{"compound": "SrGaF5", "space_group": "C2/c", "method": "GGA-PBEsol", "volume of the conventional unit cell [Å³]": 440.3, "number of atoms in the cell": 28}